DFT results

Task: estimate the r²SCAN linear response result for C1 Cu1 K1 La1 O5 (P4bm, tetragonal).
Answer: linear-response magnon bandwidth W 368 meV, Curie-Weiss temperature from linear response -297 K and linear-response magnon speed 113.2 km s⁻¹

Task: estimate the r²SCAN linear response result for C2 Ca2 Cu1 K2 O8 (Cmce, orthorhombic).
Answer: linear-response magnon bandwidth W 542 meV, Curie-Weiss temperature from linear response -313 K and linear-response magnon speed 160.7 km s⁻¹

Q: What does r²SCAN linear response give for MgVHO2 (P4/mmm)?
A: The linear-response magnon bandwidth W is 277 meV, the Curie-Weiss temperature from linear response is -806 K and the linear-response magnon speed is 104.9 km s⁻¹.

Q: What does r²SCAN linear response give for LaAcNiO4 (I4mm)?
A: The linear-response magnon bandwidth W is 162 meV, the Curie-Weiss temperature from linear response is -500 K and the linear-response magnon speed is 68.1 km s⁻¹.

Task: estimate the r²SCAN linear response result for Li1 Mn1 Rb1 Te2 (I-4m2, tetragonal).
Answer: linear-response magnon bandwidth W 33 meV, Curie-Weiss temperature from linear response -285 K and linear-response magnon speed 15.3 km s⁻¹

Q: What does r²SCAN linear response give for Mn1 Ni2 Se3 (P-6m2, hexagonal)?
A: The linear-response magnon bandwidth W is 332 meV, the Curie-Weiss temperature from linear response is -572 K and the linear-response magnon speed is 45.3 km s⁻¹.